lanthanum palladium silicide LaPdSi (space group No. 187)
functional: AM05
enthalpy of formation: -0.92 eV/atom

a-Hf0.7Mg0.3O1.7/GaN interface
functional: dielectric-dependent PBE0
remark: a learned potential made the glass
calculated gate dielectric bandgap: 6.09 eV

Bi4SSeTe4 (space group Pm)
functional: LDA
directionally averaged hole effective mass (harmonic mean): 0.081 mₑ

C4H12F10N2Th2 (space group P21/c)
functional: r2SCAN+rVV10
band-gap shift per unit pressure: -6.7 meV/GPa
calculated ∂E_g/∂(ln V): 0.37 eV
calculated hydrostatic deformation potential of the lowest direct gap (dE/d ln V): 0.30 eV
bulk modulus of elasticity: 54.8 GPa

ordered CaIn0.5Al0.5F4 (space group No. 10)
functional: r2SCAN shifted to the HSE06 gap
direct optical absorption onset E_onset at 1 μm⁻¹: 3.58 eV
calculated optical absorption onset relative to E_g: 0.45 eV
direct optical absorption onset E_onset at 10 μm⁻¹: 3.64 eV
direct contribution to the absorption coefficient at 589 nm: 0.00 per μm
maximum theoretical PV efficiency for a 0.5-micrometer-thick absorber (direct absorption only): 0.8 %

Zr3Co8Ga (space group R3m)
functional: r²SCAN
stiffness coefficient c11: 241 GPa
stiffness coefficient c12: 134 GPa
stiffness coefficient c13: 112 GPa
stiffness coefficient c33: 258 GPa
stiffness coefficient c44: 34.7 GPa
stiffness coefficient c14: -16.5 GPa

Sr2PdZn intermetallic (space group No. 160), neutral Zn antisite on the Pd site (Zn_Pd), 28-atom supercell, elemental reference states
functional: LDA
remark: doubtful: it includes the strain energy of another functional's geometry
defect formation energy: 1.18 eV

strontium manganese oxide SrMnO3 (space group No. 20), absolute temperature 600 K
functional: r2SCAN+U
percentage ratio of third-order to harmonic forces under classical thermal sampling: 20
percentage contribution of four-phonon processes to the scattering of heat-carrying phonons: 21
100 × κ_C/(κ_P + κ_C): 40

calcium zinc tungsten oxide CaZn2WO6 (space group No. 146)
functional: r2SCAN+D3(BJ)
calculated direct band gap: 3.411 eV

sodium palladium oxide Na2PdO2 (space group No. 71), Cl atom occupying an O lattice site (Cl_O)
functional: HSE06
(0/+1) donor level above the valence band: 2.14 eV
(0/+1) donor level below the conduction band: 0.97 eV

ordered CdSe0.2S0.8 (space group No. 160), n-type carriers
functional: r2SCAN + spin-orbit coupling
S (300 K, doping 1e+18 cm⁻³): -251 uV/K
S (300 K, doping 1e+19 cm⁻³): -91 uV/K
S (300 K, doping 1e+20 cm⁻³): -27 uV/K

Ba3YFe2O9 (space group P-3m1)
functional: HSE06
maximum absolute local magnetic moment on Fe (atomic-sphere integration): 3.29 μB

CuHgSeBr (space group Pmma), Mg on Cu's site, in equilibrium with the phases into which the crystal would decompose
functional: r2SCAN+rVV10 with HSE06 band edges
defect formation energy at mid-gap: 1.48 eV

BaPd3Ga2 intermetallic (space group No. 191)
functional: r²SCAN
minimum optical phonon frequency ω_min at the Γ point (imaginary modes negative): 35.92 cm^-1

cesium sodium osmium oxide CsNaOsO4 (space group No. 82)
functional: r²SCAN
EFG tensor eigenvalue V_zz for Cs: -2.99 ×10²¹ V/m²
electric field gradient asymmetry η at the cesium nucleus: 0.00
size of the Cs NMR quadrupolar coupling C_Q: 0.248 MHz
highest Cs NQR frequency: 0.053 MHz
EFG tensor eigenvalue V_zz for Na: -0.049 ×10²¹ V/m²
electric field gradient asymmetry η at the sodium nucleus: 0.00

telluronevskite (Bi3TeSe2)
functional: r2SCAN+rVV10
6s orbital population per Bi atom (occupied states): 1.9
mean energy of the filled bismuth 6s states measured from the Fermi level: -11.03 eV
6p orbital population per Bi atom (occupied states): 2.7
5s orbital population per Te atom (occupied states): 1.9
mean energy of the filled tellurium 5s states measured from the Fermi level: -11.42 eV
5p orbital population per Te atom (occupied states): 4.3

ScGa2Al intermetallic (space group No. 123)
functional: r²SCAN
partial DOS of Sc 3d states at E_F per eV and Sc atom: 0.55
partial DOS of Ga 4s states at E_F per eV and Ga atom: 0.091
partial DOS of Ga 4p states at E_F per eV and Ga atom: 0.20
partial DOS of Al 3p states at E_F per eV and Al atom: 0.22

alpha-Si3N4 (space group No. 159), As interstitial (As_i)
functional: DD-RSH-CAM
remark: further charges may be stable
E_ZPL (electron capture, initial charge +1): 3.99 eV
E_rel (e⁻ capture at q = +1): 1.56 eV
avg. phonon energy (e⁻ capture at q = +1): 64 meV
S (Huang–Rhys, lower bound) for e⁻ capture at q = +1: 24.5
classical NMP barrier (e⁻ capture, initial charge state +1): 0.94 eV
emission peak energy for radiative electron capture in charge state +1: 2.43 eV

K2Cr2TiTe6 (space group C2/m)
functional: r2SCAN+rVV10
spin polarization of the current: 97 %

C12H24N3O12Tb (space group No. 146)
functional: r2SCAN+rVV10
hole effective mass in the ab plane: 30 mₑ
m*_h,∥c: 10 mₑ

Sc3C2Br (space group P63/mmc)
functional: r2SCAN + spin-orbit coupling
valence-band spin-splitting energy: 0.00 meV
valence-band spin-splitting coefficient α: 0.00 eV Å
spin splitting Δ_CB: 0.00 meV
conduction-band spin-splitting coefficient α: 0.00 eV Å

PbV2O6 (space group C2/m)
functional: r2SCAN+rVV10
stiffness coefficient c11: 62.5 GPa
stiffness coefficient c12: 51.7 GPa
stiffness coefficient c13: 21.5 GPa
stiffness coefficient c22: 200 GPa
stiffness coefficient c23: 30.6 GPa
stiffness coefficient c33: 82.4 GPa

Ca3Au2Bi intermetallic (space group No. 164), (01-14) face
functional: r2SCAN+rVV10
E_surf: 0.71 J/m^2

chromium molybdenum fluoride CrMo7F48 (space group No. 71)
functional: HSE06+D3
atomic volume: 17.6 Å3/atom